Simulation summary

With r2SCAN, we obtain for LiBaMnH6 [P-6m2] a V/N of 11 Å³ per atom.

With r2SCAN, we obtain for Zr2WMn3 [R-3m] a ħω_p of 3.53 eV, an RMS Fermi velocity of 3.60 ×10⁵ m/s, a λ × ρ_0 of 15.8 ×10⁻¹⁶ Ω m², an ω_p,min of 3.17 eV, a maximum plasma energy ħω_p of 4.16 eV and a best-axis ρλ of 11.6 ×10⁻¹⁶ Ω m².

With B3PW91, we obtain for VNO [P21/c] a calculated band gap E_g of 1.9 eV.

With r2SCAN + SOC, we obtain for electron carriers in SrBiBS4 [C2/m] a thermoelectric power at 300 K and a carrier density of 1e+18 cm⁻³ of -630 uV/K, a thermoelectric power at 300 K and a carrier density of 1e+19 cm⁻³ of -431 uV/K, a thermoelectric power at 300 K and a carrier density of 1e+20 cm⁻³ of -235 uV/K and a thermoelectric power at 300 K and a carrier density of 1e+21 cm⁻³ of -54 uV/K.

Calculations on the 2D heterostructure ZrSeS/HfSSe with HSE06 with r2SCAN's spin-orbit shift yield a calculated band gap of HfSSe of 1.411 eV and a calculated band gap of ZrSeS of 1.376 eV.

Calculations on C7H13N5 [P-1] with r2SCAN+rVV10 yield an enthalpy of formation of -0.1 eV per atom.

Calculations on F on Se's site in CuGa3As2Se2 [P-4m2] (in the growth that favours it most) with r2SCAN with HSE06 band edges yield an energy of formation for net charge +1 with the electron chemical potential at the VBM of 1.22 eV, an energy of formation for net charge 0 with the electron chemical potential at the VBM of 2.19 eV and an energy of formation for net charge -1 with the electron chemical potential at the VBM of 2.84 eV.

Calculations on a-B0.5Si0.5O1.62N0.09 with r2SCAN+rVV10 (remark: a learned potential made the glass) yield an ion-clamped dielectric constant of 2.15 and an ε_static of 3.63.

With r2SCAN+rVV10 with HSE06 band edges, we obtain for the B-type pentoxide-structured Nb2O5(100)/Pt(001) interface a Schottky barrier to the conduction band of 0.760 eV.

With r2SCAN, we obtain for InSb(P2O7)2 [Pna21] a compression modulus of 64 GPa.

Calculations on La2Ir3AgGe4 [P-4m2] with r2SCAN yield a CIE 1976 lightness of 73, a CIELAB a* of 4, a b* value of 7 and a C* value in CIELAB color space of 8.

Calculations on Sb vacancy in CuNiSbS3 [P212121] with HSE06 (remark: further charges may be stable) yield a (−/+) defect level above the top of the valence band of 0.29 eV, a (−/+) defect level below the bottom of the conduction band of 1.14 eV, a (2−/−) defect level above the top of the valence band of 1.15 eV, a (2−/−) defect level below the bottom of the conduction band of 0.27 eV, a (3−/2−) defect level above the top of the valence band of 1.23 eV and a (3−/2−) defect level below the bottom of the conduction band of 0.20 eV.

With r2SCAN+rVV10, we obtain for FrMgP [P4/nmm] a DOS effective mass m_d* of the conduction band of 0.39 m0, an effective density of states in the conduction band at 300 K of 6.1e+18 per cm³, an energy separation to the next conduction band of 0.00 eV, a m_h of 1.1 m0, an effective hole mass for density of states calculations of 4.8 m0 and a VB effective density of states at 300 K of 2.7e+20 per cm³.

Calculations on the α-MoB-structured WB(110)/Pd(001) interface with r2SCAN+rVV10 (remark: this method failed its lab check) yield a work of separation (WoS) of 4.02 J m⁻², an adhesion energy W_ad (capped at twice the metal's surface energy) of 4.02 J m⁻² and an angle of contact of 24 °.

With r2SCAN, we obtain for NaLa10Ni2Ru8Si8O [Amm2] (remark: the magnetic order is undecided) a largest atomic magnetic moment of 0.10 μ_B, a saturation magnetization of 0.02 T and an abs((N_↑ − N_↓)/(N_↑ + N_↓)) at E_F of 2 %.

Calculations on Y4HfC9 [I4/mmm] with r2SCAN yield a magnetic moment per atom of 0.0 μB/atom.

With r2SCAN, we obtain for crystalline Ta3WN4/amorphous HfO2, interfacial oxygen 4.5 nm⁻² (remark: a learned potential made the glass; this method failed its lab check) a Φ_m,eff of 5.132 eV.

Calculations on Nb6SbTe (1 1 0) [Pm-3] (terminated by a half layer of SbTe over 2 Nb) with r2SCAN yield a tensile surface stress τ averaged over in-plane directions of 2.6 N/m.

With r2SCAN, we obtain for CoCr2SeS3 [Imm2] a VB effective density of states at 300 K of 2.6e+19 per cm³, an E(VB) − E(VB−1) in the spin channel of the valence-band maximum of 0.00 eV and an energy spacing ΔE between the α- and β-spin valence-band tops of 0.03 eV.

Calculations on PaHBr2 [R3m] with r2SCAN+rVV10 yield a solar absorptivity of the opaque material of 76 %, a visible transmittance T_vis at a film thickness of 10 nm of 92 %, a spectral extent of optical hyperbolicity of 0.08 eV and an average interband ε₂ between 800 and 2500 nm of 8.6.

Calculations on cubic SrO(100) covered by tetragonal CuBSe2(101), fit 2 with r2SCAN+rVV10 yield a work of interfacial separation of 0.712 J m⁻², a shortest film–substrate distance of 1.82 angstrom and an interface dipole of 1.72 eV.

With r2SCAN, we obtain for Eu3O4Br [Cmcm] a K/G of 2.81, a longitudinal elastic wave velocity (v_l) of 4.60 km/s, a shear wave velocity of 2.26 km/s, a v_m of 2.54 km/s, a Debye characteristic temperature of 286 K and a minimal lattice thermal conductivity (k_min) of 0.73 W/m·K.

With r2SCAN+rVV10, we obtain for FeNbS5 [P21/m] a ρ of 3.85 g cm⁻³.

With BEEF-vdW, we obtain for niobium iron antimonide half-Heusler a magnetic moment per atom of 0.0 μB/atom.